| compound | method | result |
|---|---|---|
| WC-type MoP (10-11)/trigonal MgCl₂ (0001) | r2SCAN+rVV10 | shortest distance across 2.89 Å; interface dipole 0.952 eV |
| body-centered tetragonal In (110)/monoclinic ZrO₂ (11-1) | r2SCAN+rVV10 | shortest distance across 2.32 Å; interface dipole 0.263 eV |
| chalcopyrite CuAlTe₂ (001)/tetragonal SnO (001) | r2SCAN+rVV10 | shortest distance across 3.90 Å |
| Pm-3m ScPt3(100) on Fm-3m RbF(100) | r2SCAN+rVV10 | shortest distance across 2.18 Å; interface dipole 4.63 eV |
| B2 YAg (110)/orthorhombic ScAlO₃ (001) | r2SCAN+rVV10 | shortest distance across 2.23 Å; interface dipole 0.117 eV |
| TaN (11-20) [P-62m]/tetragonal InGaSb₂ (001) [zincblende (100)] | r2SCAN+rVV10 | shortest distance across 1.95 Å |
| Pm-3m SrTl(110) on I4/mmm Bi2O2Se(103) | r2SCAN+rVV10 | shortest distance across 2.38 Å |
| δ-NbN (100)/cubic KMgF₃ (100) | r2SCAN+rVV10 | shortest distance across 2.29 Å; interface dipole 0.564 eV |
| cementite-type Cr₃C (010)/antifluorite Be₂C (111) | r2SCAN+rVV10 | shortest distance across 2.15 Å; interface dipole 1.74 eV |
| cubic TiN (100)/SiC (110) [F-43m] | r2SCAN+rVV10 | shortest distance across 1.90 Å; interface dipole -2.14 eV |
| SiO₂ (101) [P4₃2₁2]/perovskite CaSnO₃ (001) | r2SCAN+rVV10 | shortest distance across 1.63 Å |